Simulation summary

Q: What does r²SCAN give for triclinic Mo₂Hg₂O₇ (space group P1̄) (at 300 kelvin)?
A: The lattice thermal conductivity within one 100 nm grain (a) is 2.2 W/(m K), the lattice thermal conductivity within one 100 nm grain (b) is 1.6 W/(m K) and the lattice thermal conductivity within one 100 nm grain (c) is 2.1 W/(m K).

Q: What does r2SCAN+rVV10 shifted to the HSE06 gap give for triclinic Li₂Cs₂SiS₄ (space group P1̄)?
A: The onset of direct absorption at 1 per μm is 4.67 eV, the computed onset above band gap is 0.37 eV, the onset of direct absorption at 10 per μm is 4.99 eV, the direct absorption at 589 nm is 0.00 per μm and the efficiency of an ideal solar cell 0.5 μm thick by direct absorption is 0.0 %.

Task: estimate the HSE06 with spin–orbit coupling result for conduction-band electrons in trigonal AlInMgF₆ (space group P312).
Answer: highest power factor over relaxation time (300 K) 13 ×10¹⁰ W/(m K² s), highest power factor over relaxation time (600 K) 33 ×10¹⁰ W/(m K² s) and highest power factor over relaxation time (900 K) 49 ×10¹⁰ W/(m K² s)

Q: What does r²SCAN give for rhombohedral Au₃Cu₃Pd (space group R3̄)?
A: The electrons per atom (filled shells, Pd 4d) is 9.5, the band centre from the Fermi level (filled shells, Pd 4d) is -2.54 eV, the electrons per atom (filled shells, Cu 3d) is 9.8, the band centre from the Fermi level (filled shells, Cu 3d) is -2.50 eV, the electrons per atom (filled shells, Au 5d) is 9.7 and the band centre from the Fermi level (filled shells, Au 5d) is -4.63 eV.

Q: What does r²SCAN give for an orthorhombic NiFe₂(0 1 3) slab (space group Pnma)?
A: The work function is 4.91 eV.

Task: estimate the r²SCAN result for tetragonal Co₂La₃B₂N₃ (space group I4/mmm).
Answer: interband ε2 (0.5 eV) 6.9, interband ε2 (0.75 eV) 7.0, interband ε2 (1 eV) 9.5, interband ε2 (1.25 eV) 11, interband ε2 (1.5 eV) 12 and interband ε2 (2 eV) 13

Q: What does r²SCAN give for tetragonal PdNi₃La₂As₄ (space group P4̄m2)?
A: The elastic constant (C11) is 186 GPa, the elastic constant (C12) is 84.5 GPa, the elastic constant (C13) is 90.4 GPa, the elastic constant (C33) is 197 GPa, the elastic constant (C44) is 62.6 GPa and the elastic constant (C66) is 42.4 GPa.

Task: estimate the PBEsol+DMFT at 600 K with a fixed double counting result for SrRhCu (space group Imma).
Answer: magnetic ions' share of the states at the poorer edge of the gap by DMFT, taken as 0 if there is no gap or a wide band sets it 0.00 %